Crystal	Symmetry	Theory	Result
aluminum tantalate	P-4m2, tetragonal	DFT (LDA)	unit cell volume 57.22 Å³; number of formula units Z 1; volume per atom 9.537 Å³
BBi24Ga7O48	Cm, monoclinic	r2SCANh	unit cell volume 2462 Å³; number of formula units Z 2
Te2TiZr6	P-62m, hexagonal	RPBE	unit cell volume (9 atoms) 204.1 Å³
wolframite-type magnesium molybdate	P2/c, monoclinic	HSE06+D3	unit cell volume 127.0 Å³; number of formula units Z 2
GeN4SiZn2	P21, monoclinic	DFT-PBE	unit cell volume 179.5 Å³; number of formula units Z 2
antimony trifluoride	Ama2, orthorhombic	LAK	unit cell volume 258.1 Å³; number of atoms in the cell 16
Al8As16GaIn7	P-4, tetragonal	DFT-r2SCAN	unit cell volume 802.2 Å³; number of formula units Z 1
3R-niobium disulfide	R3m, rhombohedral	DFT (LDA)	unit cell volume (hexagonal axes, Z = 3) 161.9 Å³